[r2SCAN] CrCuAu6 [P4/mmm]: electronic density of states at the Fermi level N(EF) = 0.28 per eV per atom